Rb2PdH4 (space group P42/mnm) | r2SCAN meta-GGA | Vzz at the Rb nucleus: 1.83 ×10²¹ V/m² | Rb-site field-gradient asymmetry parameter: 0.00 | Rb quadrupolar coupling constant CQ (absolute value): 5.91 MHz | highest zero-field quadrupole resonance frequency of the Rb nuclei: 2.96 MHz
Na₃ScCr₂O₆ (space group C2/m, #12) | r2SCAN+U | Vzz at the Sc nucleus: 2.97 ×10²¹ V/m² | Sc-site field-gradient asymmetry parameter: 0.06 | Sc quadrupolar coupling constant CQ (absolute value): 15.8 MHz | highest zero-field quadrupole resonance frequency of the Sc nuclei: 3.38 MHz | Vzz at the Cr nucleus: 0.37 ×10²¹ V/m² | Cr-site field-gradient asymmetry parameter: 0.26
TaNbSi (space group Fmmm, #69) | r2SCAN meta-GGA | Vzz at the Ta nucleus: 8.30 ×10²¹ V/m² | Ta-site field-gradient asymmetry parameter: 0.37 | Ta quadrupolar coupling constant CQ (absolute value): 637 MHz | highest zero-field quadrupole resonance frequency of the Ta nuclei: 134 MHz | Vzz at the Nb nucleus: 3.20 ×10²¹ V/m² | Nb-site field-gradient asymmetry parameter: 0.46
AgAuIn (space group I4mm) | r2SCAN meta-GGA | Vzz at the Ag nucleus: -4.35 ×10²¹ V/m² | Ag-site field-gradient asymmetry parameter: 0.00 | Vzz at the In nucleus: -9.16 ×10²¹ V/m² | In-site field-gradient asymmetry parameter: 0.00 | In quadrupolar coupling constant CQ (absolute value): 171 MHz | highest zero-field quadrupole resonance frequency of the In nuclei: 28.5 MHz